Computed values

r2SCAN+rVV10 predicts that AcNaCs2Cl6 in P2_1/c has a ⟨V_Bader⟩(Cs) of 40.2 Å³, a ⟨V_Bader⟩(Na) of 8.9 Å³, a ⟨V_Bader⟩(Ac) of 23.9 Å³ and a ⟨V_Bader⟩(Cl) of 37.0 Å³.
r2SCAN+rVV10 predicts that C11H7ClO3 in P-1 has a ⟨V_Bader⟩(C) of 9.1 Å³, a ⟨V_Bader⟩(H) of 6.0 Å³, a ⟨V_Bader⟩(O) of 15.7 Å³ and a ⟨V_Bader⟩(Cl) of 29.7 Å³.
r2SCAN gives Pt6RuNb2 in C2/m a ⟨V_Bader⟩(Nb) of 11.7 Å³, a ⟨V_Bader⟩(Ru) of 14.2 Å³ and a ⟨V_Bader⟩(Pt) of 16.9 Å³.
r2SCAN gives Ca7Mg in I4/mmm a ⟨V_Bader⟩(Ca) of 35.6 Å³ and a ⟨V_Bader⟩(Mg) of 69.5 Å³.
r2SCAN predicts that BiGa2Ba6 in Immm has a ⟨V_Bader⟩(Ba) of 39.2 Å³, a ⟨V_Bader⟩(Ga) of 43.8 Å³ and a ⟨V_Bader⟩(Bi) of 69.2 Å³.
r2SCAN+U gives CrLi2O2 in Immm a ⟨V_Bader⟩(Li) of 2.9 Å³, a ⟨V_Bader⟩(Cr) of 14.2 Å³ and a ⟨V_Bader⟩(O) of 15.1 Å³.
r2SCAN predicts that SnRh4Mg2Ge in P4/mmm has a ⟨V_Bader⟩(Mg) of 4.9 Å³, a ⟨V_Bader⟩(Rh) of 19.3 Å³, a ⟨V_Bader⟩(Sn) of 16.3 Å³ and a ⟨V_Bader⟩(Ge) of 14.1 Å³.
r2SCAN predicts that ZnCuY in P-62m has a ⟨V_Bader⟩(Y) of 16.0 Å³, a ⟨V_Bader⟩(Cu) of 20.4 Å³ and a ⟨V_Bader⟩(Zn) of 19.2 Å³.
r2SCAN+rVV10 predicts that Y3SiTe2 in Immm has a ⟨V_Bader⟩(Y) of 16.7 Å³, a ⟨V_Bader⟩(Si) of 36.5 Å³ and a ⟨V_Bader⟩(Te) of 39.9 Å³.
r2SCAN predicts that AgSc4 in I4/mmm has a ⟨V_Bader⟩(Sc) of 19.9 Å³ and a ⟨V_Bader⟩(Ag) of 29.7 Å³.
r2SCAN predicts that Na2CaMg(PO4)2 in P21/c has a ⟨V_Bader⟩(Na) of 8.0 Å³, a ⟨V_Bader⟩(Ca) of 12.1 Å³, a ⟨V_Bader⟩(Mg) of 4.6 Å³, a ⟨V_Bader⟩(P) of 2.7 Å³ and a ⟨V_Bader⟩(O) of 14.9 Å³.
r2SCAN gives Al8NiLi2 in P4/mmm a ⟨V_Bader⟩(Li) of 3.3 Å³, a ⟨V_Bader⟩(Ni) of 30.1 Å³ and a ⟨V_Bader⟩(Al) of 16.9 Å³.
r2SCAN predicts that Sc2ZrAs in Cmcm has a ⟨V_Bader⟩(Sc) of 13.4 Å³, a ⟨V_Bader⟩(Zr) of 25.2 Å³ and a ⟨V_Bader⟩(As) of 32.0 Å³.
r2SCAN gives Sr2LaNi9 in R-3m a ⟨V_Bader⟩(Sr) of 16.4 Å³, a ⟨V_Bader⟩(La) of 19.5 Å³ and a ⟨V_Bader⟩(Ni) of 14.6 Å³.
r2SCAN predicts that Sn6Pd3Ni in P2_1/c has a ⟨V_Bader⟩(Ni) of 14.9 Å³, a ⟨V_Bader⟩(Pd) of 20.1 Å³ and a ⟨V_Bader⟩(Sn) of 21.9 Å³.
r2SCAN gives Ca2Cu3AgAs4 in P-4m2 a ⟨V_Bader⟩(Ca) of 14.0 Å³, a ⟨V_Bader⟩(Cu) of 14.6 Å³, a ⟨V_Bader⟩(Ag) of 19.1 Å³ and a ⟨V_Bader⟩(As) of 23.4 Å³.
r2SCAN predicts that InAuPt2 in P4/mmm has a ⟨V_Bader⟩(Pt) of 18.1 Å³, a ⟨V_Bader⟩(Au) of 17.4 Å³ and a ⟨V_Bader⟩(In) of 13.4 Å³.
r2SCAN predicts that Mn21Mo2C6 in Fm-3m has a ⟨V_Bader⟩(Mo) of 15.3 Å³, a ⟨V_Bader⟩(Mn) of 10.4 Å³ and a ⟨V_Bader⟩(C) of 9.6 Å³.
r2SCAN predicts that Cr3MnMg2S8 in R-3m has a ⟨V_Bader⟩(Mg) of 6.4 Å³, a ⟨V_Bader⟩(Mn) of 10.2 Å³, a ⟨V_Bader⟩(Cr) of 9.8 Å³ and a ⟨V_Bader⟩(S) of 26.7 Å³.
r2SCAN predicts that Ir5Ru3 in Cmmm has a ⟨V_Bader⟩(Ru) of 12.7 Å³ and a ⟨V_Bader⟩(Ir) of 14.7 Å³.
r2SCAN+U predicts that ZnCoO5P in P-1 has a ⟨V_Bader⟩(Zn) of 10.1 Å³, a ⟨V_Bader⟩(Co) of 7.7 Å³, a ⟨V_Bader⟩(P) of 2.8 Å³ and a ⟨V_Bader⟩(O) of 13.1 Å³.
r2SCAN predicts that Hf3ZrPd12 in P4/mmm has a ⟨V_Bader⟩(Hf) of 12.4 Å³, a ⟨V_Bader⟩(Zr) of 12.4 Å³ and a ⟨V_Bader⟩(Pd) of 17.0 Å³.
r2SCAN predicts that Ba3ZnSb2O9 in P-3m1 has a ⟨V_Bader⟩(Ba) of 21.3 Å³, a ⟨V_Bader⟩(Zn) of 8.7 Å³, a ⟨V_Bader⟩(Sb) of 8.9 Å³ and a ⟨V_Bader⟩(O) of 12.8 Å³.
r2SCAN gives PrAs2 in P2_1/c a ⟨V_Bader⟩(Pr) of 20.8 Å³ and a ⟨V_Bader⟩(As) of 26.5 Å³.
r2SCAN gives FeCu2GeS4 in I-42m a ⟨V_Bader⟩(Cu) of 13.5 Å³, a ⟨V_Bader⟩(Fe) of 13.1 Å³, a ⟨V_Bader⟩(Ge) of 13.5 Å³ and a ⟨V_Bader⟩(S) of 23.4 Å³.
r2SCAN predicts that MnLa2N4 in Pnma has a ⟨V_Bader⟩(La) of 18.7 Å³, a ⟨V_Bader⟩(Mn) of 7.5 Å³ and a ⟨V_Bader⟩(N) of 13.9 Å³.
r2SCAN gives La3Zn2Ge4 in C2/m a ⟨V_Bader⟩(La) of 23.7 Å³, a ⟨V_Bader⟩(Zn) of 18.6 Å³ and a ⟨V_Bader⟩(Ge) of 24.7 Å³.
r2SCAN predicts that WBi6O12 in R-3 has a ⟨V_Bader⟩(Bi) of 19.1 Å³, a ⟨V_Bader⟩(W) of 8.8 Å³ and a ⟨V_Bader⟩(O) of 14.3 Å³.
r2SCAN gives Co15Cr2Y2 in R-3m a ⟨V_Bader⟩(Y) of 14.0 Å³, a ⟨V_Bader⟩(Cr) of 10.8 Å³ and a ⟨V_Bader⟩(Co) of 12.8 Å³.
r2SCAN gives RhY2Sb in Amm2 a ⟨V_Bader⟩(Y) of 16.5 Å³, a ⟨V_Bader⟩(Rh) of 30.6 Å³ and a ⟨V_Bader⟩(Sb) of 33.6 Å³.
r2SCAN+rVV10 predicts that HgAgCs2Cl6 in I4/mmm has a ⟨V_Bader⟩(Cs) of 37.6 Å³, a ⟨V_Bader⟩(Ag) of 16.4 Å³, a ⟨V_Bader⟩(Hg) of 19.5 Å³ and a ⟨V_Bader⟩(Cl) of 29.8 Å³.
r2SCAN predicts that KBeCmF6 in P2_1/m has a ⟨V_Bader⟩(K) of 19.6 Å³, a ⟨V_Bader⟩(Be) of 1.3 Å³, a mean Bader volume per curium atom of 16.2 Å³ and a ⟨V_Bader⟩(F) of 14.8 Å³.